crystal	symmetry	method	remark	total magnetization per formula unit [μB]
Rb3CuAu2S3	#11	r²SCAN+rVV10	-	0.00
LuVF6	Fm-3m	AM05	another spin order may be lower	2.0